PBEsol run on Os₂RuO₆ [P4₂/mnm] finished: volume of the conventional unit cell (18 atoms) = 188.3 Å³
r2SCAN run on IrNiO₄ [I4₁md] finished: volume of the conventional unit cell (24 atoms) = 237.4 Å³
PET-MAD-S 1.6 (machine-learned potential) run on hcp sodium finished: volume of the conventional unit cell (2 atoms) = 75.64 Å³
r2SCAN run on GaNi₄Ta [F-43m] finished: volume of the conventional unit cell = 290.3 Å³, number of formula units Z = 4
rVV10 run on TaMo3S7Se [P3m1] finished: volume of the conventional unit cell (12 atoms) = 231.0 Å³, volume per atom = 19.25 Å³
r²SCANh run on GaAlP2 [P63mc] finished: volume of the conventional unit cell = 163.0 Å³, number of formula units Z = 2
PBEsol run on Pt₄V [I4/m] finished: volume of the conventional unit cell = 145.5 Å³, number of atoms in the cell = 10
LDA run on PuFe2 [P63/mmc] (remark: doubtful: the cells may be in different spin or electronic states, so their differences needn't come from the stated change) finished: volume of the conventional unit cell = 149.1 Å³, number of formula units Z = 4
r2SCAN run on PbCsBrCl₂ perovskite [P4/mmm] finished: volume of the conventional unit cell (5 atoms) = 191.6 Å³
SOGGA run on Sc2AgGa3 [P3m1] finished: volume of the conventional unit cell = 106.4 Å³, number of atoms in the cell = 6
r2SCAN run on MgSeO₄ (magnesium selenate) [Cmcm] finished: volume of the conventional unit cell (Z = 4) = 290.2 Å³, volume per atom = 12.09 Å³
HISS run on ZrB12 [Fm-3m] finished: volume of the conventional unit cell (52 atoms) = 395.3 Å³, volume per atom = 7.603 Å³
r²SCAN+rVV10 run on Bi₂La₂Ba₂Sb [R-3m] finished: volume of the conventional unit cell (hexagonal axes, Z = 3) = 919.4 Å³, volume per atom = 43.78 Å³
HSE06 run on Ti3Pt2Al [P4/mmm] finished: volume of the conventional unit cell (6 atoms) = 92.51 Å³
r2SCAN run on ordered CsBr₀.₅Cl₀.₅ [Fm-3m] finished: volume of the conventional unit cell = 609.0 Å³, number of atoms in the cell = 16
r²SCAN+rVV10 run on BiAs3Te6 [R-3m] finished: volume of the conventional unit cell (hexagonal axes, Z = 6) = 1783 Å³, volume per atom = 29.71 Å³
PBE run on Pb₉Cs₄ [I4mm] finished: volume of the conventional unit cell (26 atoms) = 1292 Å³
PBEsol run on Sc2Te3 [C2/c] finished: volume of the conventional unit cell = 572.5 Å³, number of atoms in the cell = 20
r2SCAN run on Fe₃Zr₂Si [P6₃/mmc] finished: volume of the conventional unit cell = 175.6 Å³, number of atoms in the cell = 12, volume per atom = 14.63 Å³
rVV10 run on Sn₂NbTe₄Se₂ [C2/m] finished: volume of the conventional unit cell (Z = 2) = 543.3 Å³
PBEsol run on CdPb₂S₂Se [Immm] finished: volume of the conventional unit cell (Z = 2) = 293.6 Å³, volume per atom = 24.47 Å³
LDA run on NbTaO₅ [Pmn2₁] finished: volume of the conventional unit cell (Z = 2) = 190.2 Å³
HSE06 run on Zn₂BeOTe₂ [P6₃mc] finished: volume of the conventional unit cell (Z = 2) = 254.7 Å³
PBE run on SrGeB2O6 [P1] finished: volume of the conventional unit cell (Z = 1) = 111.4 Å³, volume per atom = 11.14 Å³
r2SCAN run on Al₁₆RuFe₃Nb₃Hf [P4mm] finished: volume of the conventional unit cell (24 atoms) = 360.2 Å³
r2SCAN run on Pt₃Ni₃Ti₂ [Pmmm] finished: volume of the conventional unit cell = 106.4 Å³, number of atoms in the cell = 8
B3LYP run on hcp hafnium [P6₃/mmc] finished: volume of the conventional unit cell (2 atoms) = 46.22 Å³
r2SCAN run on ZnTi5N6 [C2/m] finished: volume of the conventional unit cell = 229.0 Å³, number of atoms in the cell = 24, volume per atom = 9.540 Å³
PBE run on Cd4SeTe3 [P4/mmm] finished: volume of the conventional unit cell (8 atoms) = 222.5 Å³
PBE run on ZnNi₂ZrSb₂ [P-4m2] finished: volume of the conventional unit cell (6 atoms) = 112.4 Å³, volume per atom = 18.74 Å³
PBEsol run on Au₃In [Fm-3m] finished: volume of the conventional unit cell (Z = 4) = 288.1 Å³, volume per atom = 18.00 Å³
MACE-MPA-0 (machine-learned potential) run on LuScGa2O6 [P-3m1] finished: volume of the conventional unit cell = 117.4 Å³, number of formula units Z = 1